- CoFe₂O₄ (Imma, No. 74): HSE atomic volume 10.5 Å^3/atom
- Fe₂AsS₃ (Pm, No. 6): r²SCAN atomic volume 14.2 Å^3/atom
- Ti₂NbNi₂Zn₂ (R-3m, No. 166): r²SCAN density of states at the Fermi level 0.64 per eV per atom
- bixbyite In₂O₃, Mg_In–V_In center: HSE (remark: Mg_In–v_In(-4) may not be converged) spin magnetic moment in the -4 charge state 0 μ_B
- ScSbTe (I4/mmm, No. 139): r2SCAN+rVV10 average volume of scandium atoms by Bader partitioning 12.3 Å3, average volume of antimony atoms by Bader partitioning 28.6 Å3, average volume of tellurium atoms by Bader partitioning 35.3 Å3
- C₁₆H₁₅F₆N₂P (P-1, No. 2): r2SCAN+rVV10 atomic volume 9.6 Å^3/atom
- Ca₄Y₂Mn₃Al₉ (P-3m1, No. 164): PBEsol+DMFT at 600 K with a fixed double counting, paramagnetic calculated paramagnetic-phase band gap from dynamical mean-field theory 0.0 eV, highest DMFT-calculated instantaneous local moment along the quantization axis 3.47 μ_B, largest long-lived local moment of the paramagnet along a single axis from dynamical mean-field theory 3.29 μ_B
- monticellite (CaMgSiO4) (Pnma), at 300 K: r²SCAN intragrain lattice thermal conductivity along a for a grain size of 100 nm 3.5 W/m-K, phonon thermal conductivity in the b direction inside one 100 nm grain 5.5 W/m-K, κL along c in a single 100 nm grain 5.7 W/m-K
- Ga3AlN4 (Pm), electrons: HSE06 + spin-orbit coupling absolute Seebeck coefficient S(T = 300 K) at doping level N = 1e+18 cm⁻³ -308 μV K⁻¹, absolute Seebeck coefficient S(T = 300 K) at doping level N = 1e+19 cm⁻³ -132 μV K⁻¹, absolute Seebeck coefficient S(T = 300 K) at doping level N = 1e+20 cm⁻³ -35 μV K⁻¹
- YBi₂ScO₆ (R3, No. 146): r²SCAN dimensionless Fröhlich coupling strength for electrons 2.18, electron polaron binding energy 134 meV, electron effective mass including polaronic renormalisation 1.2 mₑ, hole Fröhlich coupling constant 5.20, hole polaron binding energy 335 meV, ⟨ħω_LO⟩ 60 meV
- BaYNO(100) slab (Pca2₁, No. 29), 10.7 Å thick film: HSE E_vac − E_CBM 1.21 eV
- amorphous Si3N4, Rh on Si's site, mean over sites: HSE (remark: this method failed its lab check in oxides; a learned potential made the glass) (−2/−3) triple acceptor level above the valence band 3.08 eV, (−2/−3) triple acceptor level below the conduction band 1.13 eV, (0/−2) transition level above the valence band 1.89 eV, (0/−2) transition level below the conduction band 2.32 eV